Calculated properties

Crystal	Symmetry	Theory	Remark	Energy of mixing from GeO2 and ZrO2 in the Pbcn structure [meV/atom]
ZrGeO$_4$	P4/nbm, tetragonal	DFT (PBEsol)	doubtful: the cell and its end members may not have kept one structure	-20.02